Simulation summary

Task: estimate the HSE06 with spin-orbit coupling result for Ca2SnO4 (Pbam, orthorhombic).
Answer: n-region electron density-of-states mass mde 0.40 m_e and calculated minimum direct gap minus fundamental gap 0.07 eV